Formula; Space group; Theory; Result
V2Sn; I4/mmm; PET-OMat-S (machine-learned potential); "unit-cell volume 95.79 Å³; number of formula units Z 2"
Cu2HfAs2; P-3m1; GGA-PBEsol; "conventional cell volume 82.79 Å³; number of formula units Z 1"
wurtzstannite Cu2CdGeS4; -; r²SCAN; "volume of the unit cell 316.8 Å³; number of atoms in the cell 16"
InGaN2; P4/mmm; GGA-PBE; "unit cell volume 47.05 Å³; number of atoms in the cell 4"
ordered ZrSb1.25P0.75; Pm; LDA; "conventional cell volume 249.2 Å³; number of atoms in the cell 12"
MgIn2S4; Fd-3m; r2SCAN+rVV10; "conventional cell volume 1247 Å³; number of formula units Z 8"
AgZnGa; P3m1; BEEF-vdW; "volume of the unit cell (Z = 1) 53.20 Å³; volume per atom 17.73 Å³"
Ca2PtRhO6; P21/c; r²SCAN; "conventional cell volume (Z = 2) 228.4 Å³; volume per atom 11.42 Å³"
In2NP; R3m; PET-MAD-S 1.6 (machine-learned potential); unit cell volume (hexagonal axes, Z = 3) 243.5 Å³
Ac2TeS2; P-3m1; r2SCAN+rVV10; "conventional cell volume 165.9 Å³; number of atoms in the cell 5"
Li2NiP2; Cmcm; r2SCAN+rVV10; volume of the conventional unit cell (20 atoms) 346.0 Å³
Ag2Mg2TeO6; C2/m; r²SCAN; unit cell volume (22 atoms) 303.6 Å³
PtIrCl8; C2/m; r2SCAN+rVV10; "volume of the unit cell 942.8 Å³; number of atoms in the cell 40"
nickeline (NiAs); P63/mmc; r²SCAN; "unit cell volume 56.30 Å³; number of formula units Z 2; volume per atom 14.07 Å³"
LiTh4Sb2Te3; P63/mmc; r2SCAN+rVV10; unit cell volume (20 atoms) 623.8 Å³
PbTe; P63/mmc; LDA; "conventional cell volume 130.8 Å³; number of formula units Z 2"
chalcopyrite LiInSe2; I-42d; GGA-PBEsol; "unit cell volume 413.5 Å³; number of formula units Z 4"
CsBa2LaNi8P8; P4/nmm; r²SCAN; volume of the conventional unit cell (40 atoms) 738.0 Å³
NiAl2; I4/mmm; EAM (force field); unit cell volume (6 atoms) 92.32 Å³
NaH2Se(SeH); Cc; rev-vdW-DF2; "volume of the unit cell 464.4 Å³; number of atoms in the cell 24"
NiCu2; P-3m1; r2SCAN+rVV10; "conventional cell volume 32.73 Å³; number of formula units Z 1"
ScPtAl; P63/mmc; r²SCAN; "unit-cell volume 102.7 Å³; number of formula units Z 2"
NbAuGa; P63/mmc; PET-MAD-S 1.6 (machine-learned potential); "volume of the unit cell 100.2 Å³; number of atoms in the cell 6"
Mg(N3)2; P-4n2; r²SCAN; "cell volume V 254.1 Å³; number of formula units Z 2"
Th3IrZn3Ga2; P-62m; r²SCAN; "cell volume (Z = 1) 192.3 Å³; volume per atom 21.37 Å³"
Hg7Se5Te2; R-3m; r²SCAN; "unit cell volume (hexagonal axes) 1047 Å³; number of atoms in the cell 42"
ScZnSn; P63/mmc; r²SCAN; "unit cell volume 247.1 Å³; number of atoms in the cell 12"
PtTlAs; P213; r²SCAN; "cell volume 265.6 Å³; number of formula units Z 4"
Y2ZnIn; Amm2; HSE12; "unit cell volume (Z = 2) 206.9 Å³; volume per atom 25.86 Å³"
Mo7Tc; Im-3m; r²SCAN; "conventional cell volume 247.4 Å³; number of atoms in the cell 16; volume per atom 15.46 Å³"
willemite (Zn2SiO4); -; HSE; "unit cell volume (hexagonal axes) 1579 Å³; number of atoms in the cell 126"
Li3MgCd2P3; Imm2; GGA-PBEsol; volume of the conventional unit cell (Z = 2) 326.2 Å³